Calculated properties

At the r²SCAN+rVV10 level, P21/c As2S3(010) on I-42d AgGaSe2(110) shows a W_sep of 0.269 J/m2, a smallest cross-interface atomic separation of 2.76 Å and an interface dipole (ID) of -0.429 eV. According to vdW-DF-cx, HfMoNi6 (space group P-6m2) has a density of states within about 0.4 eV of the Fermi energy of 0.727 states/eV per atom. Measurements on Zr2Si (I4/mcm) find a density of 5.99 g/cm³. According to DFT-r2SCAN, Zr2Si (space group I4/mcm) has a D_calc of 6.01 g cm⁻³, an energy relative to competing phases of -46 meV per atom, an E_coh per atom of 6.18 eV/atom and an electronic DOS g(E_F) of 0.44 per eV per atom. According to r²SCAN+SOC, Fe₃Ni₃Rh₂ (space group No. 47) has a spin-only magnetisation of 1.56 T. At the LAK level, a hafnium dopant on a bismuth site (Hf(Bi)) (site 2 of 2) in Bi₂O₂ClBr (space group No. 99) (1-in-8 replacement) (remark: doubtful) shows a total spin moment per cell of 0.337 μ_B and a maximum local spin moment of 0.057 μ_B. According to DFT-r2SCAN, Mg₂Pt₆B (space group No. 123) has a bulk modulus K of 197 GPa. According to r²SCAN+U, orthorhombic NdCrO₃ has an O a-axis RMS displacement at 298 K of 0.075 Å, an O rms displacement from equilibrium along b, ⟨u_b²⟩^(1/2), at 298 K of 0.073 Å and an rms displacement of O along c at 298 K of 0.072 Å. At the HSE06+SOC level, Nb2O3 (space group C2/c) shows a σ/τ (undoped, best-conducting axis, 300 K) of 150 ×10¹⁸ per Ω m s, a σ/τ (undoped, best-conducting axis, 600 K) of 150 ×10¹⁸ per Ω m s, a σ/τ (undoped, best-conducting axis, 900 K) of 150 ×10¹⁸ per Ω m s, an undoped σ/τ along the second-best conducting axis at 300 K of 35 ×10¹⁸ per Ω m s, an undoped σ/τ along the second-best conducting axis at 600 K of 36 ×10¹⁸ per Ω m s and an undoped σ/τ along the second-best conducting axis at 900 K of 36 ×10¹⁸ per Ω m s. At the DFT-HSE06 level, GdSBr (space group No. 14) shows a calculated energy gap of 3.56 eV. At the DFT-r2SCAN level, La3B2N5 (space group P21/c) shows an average La Bader charge of 1.93 e, an average B Bader charge of 2.18 e and an average N Bader charge of -2.03 e. In experiments on Cu on ZrO2, the work of adhesion is 0.65 J/m² (liquid metal). According to r²SCAN+rVV10, Cu(111) bonded to baddeleyite-type ZrO₂(001) (remark: this method failed a lab check: a work of adhesion's change between two substrates) has a W_sep of 1.05 J/m2, an interfacial work of adhesion (bounded above by 2γ of the metal) of 1.05 J/m2 and a wetting angle θ of 116 °. According to DFT-r2SCAN, TaCoNiCu (space group No. 47) has a volume per atom of 12.3 Å^3/atom. According to DFT-r2SCAN, CaSnN₂ (space group No. 33) has a bulk modulus divided by modulus of rigidity of 2.76, a longitudinal sound velocity v_L of 5.68 km s⁻¹, a shear-wave speed c_s of 2.81 km s⁻¹, an average sound velocity of 3.15 km s⁻¹, a θ_D of 369 K and a minimum lattice thermal conductivity of 0.97 W/(m K). At the r²SCAN+rVV10 level, BaLaAgSe₂S (space group No. 63) shows a modulus of elasticity in shear of 27.5 GPa, an E-modulus of 69.6 GPa, a Poisson's ratio ν of 0.27, a D_calc of 5.80 g cm⁻³, a B of 49.6 GPa and a universal anisotropy factor A_U of 0.29. According to r²SCAN+SOC, V₅Fe₄Ru (space group No. 123) has a spin-only magnetisation of 0.25 T. At the r²SCAN+rVV10 level, BaMgSn₂Se₆ (space group No. 19) shows a formation energy from the elements of -1.04 eV/atom. According to r²SCAN with HSE06 band edges, Te on I's site in DyBi2O4I (space group P4/mmm) has a zero-phonon line for electron capture in charge state 0 of 0.99 eV, a Franck-Condon shift d_FC for capture of an electron by a center of charge 0 of 0.43 eV, a mean phonon energy of the q → q − 1 electron-capture transition with q = 0 of 25 meV, a lower limit on the Huang–Rhys factor for electron capture by a center of charge 0 of 17.0, a classical barrier for nonradiative electron capture in the 0 charge state of 0.19 eV and a vertical emission energy for radiative electron capture by the 0 state of 0.56 eV. At the r²SCAN+D3(BJ) level, XeC₂O₄F₂ (space group No. 12) (external pressure of 1.5 GPa) (remark: without LO-TO splitting) shows a highest phonon wavenumber at q = 0 (without LO–TO splitting) of 2383 1/cm. According to r²SCAN+rVV10, NdPdScTe₃ (space group No. 11) has an average Nd Bader charge of 1.68 e, an average Pd Bader charge of -0.42 e, an average Sc Bader charge of 1.65 e and an average Te Bader charge of -0.97 e. According to DFT-r2SCAN, AgZn6Ga (space group Amm2) has a ρ × λ (worst axis) of 9.31 ×10⁻¹⁶ Ω m². At the HSE06+SOC level, hole transport in HfTiS₆ (space group No. 6) shows a thermopower at 600 K for a doping level of 1e+18 cm⁻³ of 644 μV K⁻¹, a thermopower at 600 K for a doping level of 1e+19 cm⁻³ of 447 μV K⁻¹, a thermopower at 600 K for a doping level of 1e+20 cm⁻³ of 256 μV K⁻¹ and a thermopower at 600 K for a doping level of 1e+21 cm⁻³ of 108 μV K⁻¹. According to r²SCAN+rVV10, a chlorine dopant on a bromine site (Cl(Br)) in a sheet of CaOBr (1-in-8 replacement) (remark: doubtful) has an electron affinity of 4.37 eV. At the DFT-HSE06 level, Pb₂FeRuO₆ (space group No. 146) shows a formation energy from the elements of -1.16 eV/atom. According to DFT-HSE06, a neutral F interstitial in Cd2HgZnS4 (space group P1) (32-atom cell, from the pure elements) (remark: doubtful: it includes the strain energy of another functional's geometry) has a defect formation enthalpy ΔH_f of -0.82 eV.